DFT results

Cu2ZnGeS2Se2 (P1), on the lattice of Cu2ZnSnS2Se2; DFT (r2SCAN); effective mass of electrons: 0.10 m0
Zn(NO3)2 (R3); r²SCAN+rVV10; effective mass of electrons: 1.30 m0
ordered Ba0.5Ca0.5S (P4/nmm); r²SCAN+rVV10; effective mass of electrons: 0.48 m0
TiMoF6 (C2/m); r²SCAN+U; effective mass of electrons: 7.40 m0
Tl4ScBr7 (C2/m); r²SCAN+rVV10; effective mass of electrons: 3.10 m0
Pb3CdSSe3 (Imm2); mTASK; effective mass of electrons: 0.35 m0
Ca3Lu4O9 (R3); DFT (r2SCAN); effective mass of electrons: 0.44 m0
Sr(H2PO4)2 (P1); r²SCAN+rVV10; effective mass of electrons: 0.51 m0
Rb4AuH3 (Pmmm); r²SCAN+rVV10; effective mass of electrons: 0.42 m0
Ba4AsBiO (I4mm); HISS; effective mass of electrons: 0.26 m0
Ba3CaTc2N6 (P-3m1); DFT (r2SCAN); effective mass of electrons: 1.40 m0
CsNa2BSeS2 (Pmmn); r²SCAN+rVV10; effective mass of electrons: 1.80 m0